Simulation summary

At the rSCAN level, Mg5AgIn (P4/mmm) shows a volume of the conventional unit cell (7 atoms) of 153.4 Å³.

According to Stillinger-Weber (force field), Cd7HgSe8 (P3m1, trigonal) has a volume of the conventional unit cell of 443.8 Å³, a number of formula units Z of 1 and a volume per atom of 27.74 Å³.

At the TM level, MnFe (P4/mmm, tetragonal) (remark: doubtful) shows a volume of the conventional unit cell of 20.50 Å³ and a number of formula units Z of 1.

At the MACE-MPA-0 (machine-learned potential) level, SbAl3N4 (P-43m, cubic) shows a volume of the conventional unit cell of 104.4 Å³, a number of atoms in the cell of 8 and a volume per atom of 13.05 Å³.

At the r2SCAN+rVV10 level, AgZn2InTe4 (I-4, tetragonal) shows a volume of the conventional unit cell (Z = 2) of 490.9 Å³.

According to r²SCAN, Mg2LaTaO6 (R-3, rhombohedral) has a volume of the conventional unit cell (hexagonal axes) of 385.2 Å³ and a number of formula units Z of 3.

At the HSE06 level, CaYCo2Ga (Imm2, orthorhombic) shows a volume of the conventional unit cell (10 atoms) of 182.8 Å³.

According to PBEsol, SnSi2O6 (C222) has a volume of the conventional unit cell of 292.8 Å³, a number of atoms in the cell of 18 and a volume per atom of 16.26 Å³.

According to r²SCAN, Ca2Pt2AsP (Pmc2_1, orthorhombic) has a volume of the conventional unit cell of 246.5 Å³, a number of atoms in the cell of 12 and a volume per atom of 20.54 Å³.

According to PET-OMat-S (machine-learned potential), Cs2VPbBr6 (Fm-3m, cubic) has a volume of the conventional unit cell (Z = 4) of 1457 Å³.

At the r2SCAN+rVV10 level, Pb2HgO2F2 (C2/m, monoclinic) shows a volume of the conventional unit cell (Z = 2) of 257.6 Å³.

At the r²SCAN level, Sc2Hf2Pd9Pt3 (I4/mmm, tetragonal) shows a volume of the conventional unit cell (Z = 2) of 505.2 Å³.

At the r2SCAN+rVV10 level, RhCu (Amm2) shows a volume of the conventional unit cell (Z = 6) of 151.9 Å³.

At the LDA level, ScGa2AlN4 (Cmmm, orthorhombic) shows a volume of the conventional unit cell of 149.5 Å³ and a number of atoms in the cell of 16.

At the LAK level, La2AgZnSb4 (P-4m2, tetragonal) shows a volume of the conventional unit cell (8 atoms) of 225.6 Å³ and a volume per atom of 28.20 Å³.

At the PBE level, Zr4Tc (I4/m, tetragonal) shows a volume of the conventional unit cell (10 atoms) of 210.5 Å³.

According to optB86b-vdW, Sb2Te2I (I4/mmm, tetragonal) has a volume of the conventional unit cell (10 atoms) of 351.8 Å³.

At the r²SCAN level, ZrNbN2 (P4/mmm, tetragonal) shows a volume of the conventional unit cell (4 atoms) of 45.52 Å³ and a volume per atom of 11.38 Å³.

At the PBEsol level, Ti10Ga3Sb3 (Fmm2, orthorhombic) shows a volume of the conventional unit cell (Z = 4) of 1076 Å³ and a volume per atom of 16.82 Å³.

According to r2SCAN+rVV10, LiSrAlSb2 (I-4m2, tetragonal) has a volume of the conventional unit cell of 262.5 Å³, a number of formula units Z of 2 and a volume per atom of 26.25 Å³.

According to HSE06, SrB2S4 (I4/m, tetragonal) has a volume of the conventional unit cell (Z = 2) of 276.5 Å³.

At the PBEsol level, Ca2AsCl (R-3m, rhombohedral) shows a volume of the conventional unit cell (hexagonal axes) of 309.3 Å³ and a number of formula units Z of 3.

According to HSE06, BaMgCu2V2O8 (P-3, trigonal) has a volume of the conventional unit cell (Z = 1) of 175.9 Å³.

At the SCAN level, thallium gallium telluride (TlGaTe2) (I4/mcm, tetragonal) shows a volume of the conventional unit cell of 500.6 Å³ and a number of formula units Z of 4.